Calculated properties

Cs4La3NpS8 (R-3m) was studied in r2SCAN+rVV10 shifted to the HSE06 gap, where its refractive index at long wavelengths equals 2.16, its electronic permittivity equals 4.67, its refractive index at 589 nm equals 2.35, its birefringence at long wavelengths equals 0.132, its birefringence at 589 nm equals 0.278 and its onset of direct absorption at 1 per μm equals 2.00 eV.

Within r2SCAN+U shifted to the HSE06 gap, Rb3Hg2NiF9 (P-3m1, #164) is found to have a refractive index at long wavelengths of 1.60, an electronic permittivity of 2.57, a refractive index at 589 nm of 1.63, a birefringence at long wavelengths of 0.002, a birefringence at 589 nm of 0.002 and a Abbe number of 35.

P3BrCl14 (I4/m, #87) was studied in r2SCAN+rVV10 shifted to the HSE06 gap, where its refractive index at long wavelengths equals 1.94, its electronic permittivity equals 3.77, its refractive index at 589 nm equals 2.04, its birefringence at long wavelengths equals 0.011, its birefringence at 589 nm equals 0.028 and its Abbe number equals 8.8.

K5AgP2 (P63/mmc, #194) was studied in r2SCAN+rVV10 shifted to the HSE06 gap, where its refractive index at long wavelengths equals 2.37, its electronic permittivity equals 5.63, its refractive index at 589 nm equals 3.04, its birefringence at long wavelengths equals 0.487, its birefringence at 589 nm equals 1.071 and its onset of direct absorption at 1 per μm equals 1.88 eV.